DFT results

RhLiCs₂F₆ (#164) was studied in HSE06 hybrid DFT, where its calculated band gap E_g equals 4.80 eV.

Within HSE06 hybrid DFT, Co₂Eu₂O₂SeS (#156) is found to have a calculated band gap E_g of 0.73 eV.

Within HSE06 hybrid DFT, Cs2NaEuBr6 (Fm-3m) is found to have a calculated band gap E_g of 1.60 eV.

Ga₂AlZn₃Hf (#12) (C2/m order with 67% unlike pairs) was studied in HSE06 hybrid DFT, where its calculated band gap E_g equals 0.00 eV.

Within DFT-LDA, PbSrNa₂Cl₆ (#146) (+2.25% shear strain between [11-20] and [1-100]) is found to have a calculated band gap E_g of 4.11 eV.

Within HSE06 hybrid DFT, kotoite-type Cd₃B₂O₆ is found to have a calculated band gap E_g of 3.23 eV.

FeTiSi (#62) was studied in r2SCAN meta-GGA, where its calculated band gap E_g equals 0.00 eV.

Within HSE06 hybrid DFT, Ba3Ir2O9 (R-3c) is found to have a calculated band gap E_g of 2.35 eV.

Al₂CaTe₄ (#66) was studied in HSE03+SOC, where its calculated band gap E_g equals 1.82 eV.

Cu₃K₂S₂I (#166) was studied in r²SCAN+rVV10, where its calculated band gap E_g equals 1.67 eV.

Within HSE06 hybrid DFT, α-Ce2S3 (Pnma) is found to have a calculated band gap E_g of 1.37 eV. Experimentally, Ce2S3 (γ, I-43d) has a band gap of 1.9 eV (Ce 4f to 5d conduction band, approximate, dark red pigment).

ScZr3F15 (R-3c) was studied in HSE06 hybrid DFT, where its calculated band gap E_g equals 7.89 eV.

KAsO₂ (#57) was studied in GW (G0W0 from r²SCAN), where its calculated band gap E_g equals 6.42 eV.

Within DFT (PBEsol), InZnAuSe₃ (#1) is found to have a calculated band gap E_g of 0.00 eV.

Within DFT-LDA, AuSr₂As (#225) is found to have a calculated band gap E_g of 0.34 eV.

GeSi₃ (#63) (-1.5% biaxial strain in the (001) plane) was studied in evGW@r²SCAN, where its calculated band gap E_g equals 0.90 eV.

Within HSE06 hybrid DFT, double perovskite YBa₂SbO₆ (#225) is found to have a calculated band gap E_g of 5.73 eV.

Within HSE06 hybrid DFT, Au3In2Sn (R32) is found to have a calculated band gap E_g of 0.00 eV.

Within r2SCAN meta-GGA, Ga₂Co₄Fe₂C (#139) is found to have a calculated band gap E_g of 0.00 eV.

LiNCO (#160) was studied in HSE06 hybrid DFT, where its calculated band gap E_g equals 6.20 eV.

Within HSE06 hybrid DFT, C₁₁H₁₆N₂O₆Zn (#1) is found to have a calculated band gap E_g of 5.31 eV.

InGa2P3 (C222) was studied in MN12-SX, where its calculated band gap E_g equals 1.78 eV.

Within HSE06 hybrid DFT, the (10-10) surface of GdCuCd (P-62m) (19.2 Å film) is found to have a calculated band gap E_g of 0.00 eV.

Within r2SCAN meta-GGA, Sc₅GeO₅ (#12) is found to have a calculated band gap E_g of 0.00 eV.